Simulation summary

With PBEsol, we obtain for Sc₃Ti₃FeBiSb [P6̄2m] a ΔHf of -0.48 eV per atom.
With r2SCAN, we obtain for SrCu₉Ge₄ [I4/mcm] a ΔHf of -0.17 eV per atom.
With RPBE, we obtain for CaGeO₃ perovskite [Pnma] a ΔHf of -2.00 eV per atom. As measured, CaGeO3 (triclinic, P-1) has a formation enthalpy of -1285.3 kJ/mol (298 K).
With r2SCAN, we obtain for Li₅BO₄ [Pmmn] a ΔHf of -2.24 eV per atom.
With r2SCAN, we obtain for WPd4Cu [Pmmm] a ΔHf of -0.06 eV per atom.
Calculations on NbNiSi [Pnma] with WC (remark: doubtful: it includes the strain energy of another functional's geometry) yield a ΔHf of -0.78 eV per atom.
Calculations on CaNiAl4 [Cmcm] with r2SCAN yield a ΔHf of -0.43 eV per atom.
Calculations on NbV₂Ga₂ [C2/m] with r2SCAN yield a ΔHf of -0.24 eV per atom.
Calculations on ScP5 [P21/m] with optB86b-vdW yield a ΔHf of -0.50 eV per atom.
With r2SCAN+rVV10, we obtain for YRhO₃ [Pnma] a ΔHf of -2.50 eV per atom.
Calculations on BaSb2 [P21/m] with r2SCAN yield a ΔHf of -0.90 eV per atom.
With r2SCAN+rVV10, we obtain for Sr2Ca2Sb2O [I4/mmm] a ΔHf of -1.92 eV per atom.
Calculations on Li2ScBO4 [I-4] with SevenNet-0 (machine-learned potential) yield a ΔHf of -2.61 eV per atom.
Calculations on BaAl₂H₂ [P3̄m1] with mBEEF yield a ΔHf of -0.43 eV per atom.
Calculations on W₂VSi₂Ge [Cmmm] with r2SCAN yield a ΔHf of 0.18 eV per atom.
With r2SCAN+rVV10, we obtain for Cs4FeSe4 [P42/nmc] a ΔHf of -1.09 eV per atom.
With r2SCAN, we obtain for NbPd₉In₂ [P4/mmm] a ΔHf of -0.51 eV per atom.
With vdW-DF-cx, we obtain for Au₂Ni₃AgIn₂ [C222] a ΔHf of 0.05 eV per atom.
With HSEsol, we obtain for CuCdAlTe₃ [C222₁] a ΔHf of -0.49 eV per atom.
Calculations on NdAgIn₃ [I4mm] with mBEEF (remark: doubtful: it includes the strain energy of another functional's geometry) yield a ΔHf of -0.45 eV per atom.
With r2SCAN+rVV10, we obtain for C29H32N4O4 [I-4] a ΔHf of -0.14 eV per atom.
With PET-MAD-S 1.6 (machine-learned potential), we obtain for SrRhIrGe₂ [I4̄m2] a ΔHf of -0.80 eV per atom.
With r2SCAN, we obtain for Ti4NiIr [P4/mmm] a ΔHf of -0.52 eV per atom.
Calculations on Y₂Zr₂N₃ [C2/m] with r2SCAN yield a ΔHf of -1.67 eV per atom.
Calculations on BaCu₂Si [R3m] with PBEsol+D3(BJ) (remark: doubtful: it includes the strain energy of another functional's geometry) yield a ΔHf of -0.20 eV per atom.
With TM, we obtain for NiZnAl [P4₂/mmc] a ΔHf of -0.25 eV per atom.
Calculations on BaIr₂O₅ [P2₁/c] with r2SCAN yield a ΔHf of -1.43 eV per atom.
Calculations on TiRu₃ [P6₃/mmc] with MACE-MPA-0 (machine-learned potential) yield a ΔHf of -0.23 eV per atom.
Calculations on NaPd₃Si₂ [Imm2] with r2SCAN yield a ΔHf of -0.64 eV per atom.
With SevenNet-0 (machine-learned potential), we obtain for Ga4As3F3 [Cm] a ΔHf of -1.08 eV per atom.
With r2SCAN+rVV10, we obtain for HfZrMoTe₆ [P3m1] a ΔHf of -0.67 eV per atom.
With PBEsol, we obtain for SrIrIn₂ [Cmcm] a ΔHf of -0.41 eV per atom.